Si₂GeSn in P3m1
functional: r2SCAN
unit-cell volume: 96.98 Å³
number of formula units Z: 1

CoPtAuAgSn₄ in Cm
functional: r2SCAN
conventional cell volume (Z = 2): 328.3 Å³

Ca2V2O7 in C2/m
functional: r2SCAN+D3(BJ)
unit cell volume: 319.5 Å³
number of atoms in the cell: 22

LaCo4Ni3O12 in Im-3
functional: PBE+U
cell volume: 393.6 Å³
number of atoms in the cell: 40

Y₂Cu₃Si in R-3m
functional: HSE06
volume of the unit cell (hexagonal axes, Z = 3): 308.5 Å³

dolomite (CaMgC₂O₆)
functional: r2SCAN
unit cell volume (hexagonal axes): 319.3 Å³
number of atoms in the cell: 30

Li₂HgSiSe₄ in Pmn2₁
functional: PET-MAD-S 1.6 (machine-learned potential)
unit-cell volume (16 atoms): 387.8 Å³
volume per atom: 24.24 Å³

Ba₂AuO₂Br in R-3m
functional: BLYP
volume of the unit cell (hexagonal axes): 523.7 Å³
number of formula units Z: 3